DFT results

hybrid DFT (HSE06) run on tetragonal Pt3Al (space group P4/mbm), Mg substituting for Al, 1-in-8 replacement finished: density of states within about 0.4 eV of the Fermi level = 0.424 states/eV per atom
DFT (r2SCAN) run on cubic Tl3NbSe4 (space group I-43m) finished: powder d = 15.5 pm/V, largest d with pump and harmonic polarised alike = 21.2 pm/V, refractive index = 2.769, Miller ratio = 0.052 pm/V
DFT (r2SCAN) run on Ti2Co21B6 (space group Fm-3m) finished: log moment slope with log volume = 1.95, hydrostatic bulk modulus = 224 GPa
DFT (r2SCAN) run on rhombohedral Ca2LaNbO6 (space group R3) finished: static permittivity = 21.1; vs measured: Ca(La0.5Nb0.5)O3 (alloy, perovskite, P21/c): static permittivity = 23 (ceramic, microwave frequency)
r2SCAN+DMFT at 600 K with a fixed double counting, paramagnetic run on cubic ZrFeSb (space group F-43m), double counting: fixed, bands: r2scan, kelvin: 600 finished: paramagnet's gap by DMFT = 0.0 eV, paramagnet's largest lasting local moment along one axis by DMFT = 1.09 μB
r2SCAN+rVV10 with independent particles and G0W0's gap, where absorption reaches 1 per μm run on chalcopyrite silver gallium telluride, r2SCAN+rVV10 optimized structure finished: theoretical optical gap = 1.55 eV; vs measured: band gap = 1.35 eV (chalcopyrite)
HSE06 with spin–orbit coupling run on Cd2Sn2As3P (space group C2) finished: undoped Seebeck coefficient (300 K) = -641 μV/K, undoped Seebeck coefficient (600 K) = -328 μV/K, undoped Seebeck coefficient (900 K) = -211 μV/K
DFT (r2SCAN) run on Na6HF5 (space group C2/m) finished: energy above hull = 3 meV/atom, cohesive energy = 3.60 eV/atom, density = 2.63 g/cm³
DFT (r2SCAN) run on hexagonal Y2CuGa2Ge (space group P-6m2) finished: bulk modulus = 87 GPa
r2SCAN with spin–orbit coupling run on orthorhombic ZnGaSnSb3 (space group Imm2) (remark: The undoped crystal's own electrons and holes change the coefficient by 10 μV/K or more up to 10¹⁹ per cm³ at 300 K, up to 10²⁰ at 600 K and up to 10²⁰ at 900 K, and the second set's often at heavier doping and lower temperature too. Those values, of which some even have their sign reversed, hang on the gap, and on giving electrons and holes the same relaxation time. r2SCAN can close a real gap) finished: undoped conductivity over relaxation time (a, 300 K) = 0.73 ×10¹⁸ per Ω m s, undoped conductivity over relaxation time (a, 600 K) = 3.2 ×10¹⁸ per Ω m s, undoped conductivity over relaxation time (a, 900 K) = 7.2 ×10¹⁸ per Ω m s, undoped conductivity over relaxation time (b, 300 K) = 1.1 ×10¹⁸ per Ω m s, undoped conductivity over relaxation time (b, 600 K) = 4.3 ×10¹⁸ per Ω m s, undoped conductivity over relaxation time (b, 900 K) = 8.9 ×10¹⁸ per Ω m s
r2SCAN+rVV10, corrected for spin-orbit coupling run on triclinic AgPd(IO3)3 (space group P-1) finished: energy of formation = -0.34 eV/atom
DFT (r2SCAN) run on hexagonal Ti2CBi (space group P6_3/mmc) finished: states at the Fermi level per eV per atom of its element (Ti 3d) = 1.24, states at the Fermi level per eV per atom of its element (C 2p) = 0.052, states at the Fermi level per eV per atom of its element (Bi 6s) = 0.020, states at the Fermi level per eV per atom of its element (Bi 6p) = 0.37
r2SCAN+U run on monoclinic Mn6OF11 (space group Cm) finished: Curie temperature = 38 K, mean field temperature = 196 K, Curie Weiss temperature = 33 K, magnon bandwidth = 52 meV, spin wave stiffness = 25 meV Å², exchange stiffness = 0.39 pJ/m
DFT-PBEsol run on cubic In4Bi3As (space group P-43m) finished: net moment = 0.00 μB/atom
DFT-PBEsol run on double perovskite strontium aluminum niobate, -1.5% (001) biaxial strain finished: energy relative to the unstrained cell = 6.227 meV/atom, mean in-plane stress, positive in tension = -5.728 GPa
DFT (r2SCAN) run on TaV2C (space group P63/mmc), (10-12) surface finished: work function = 4.30 eV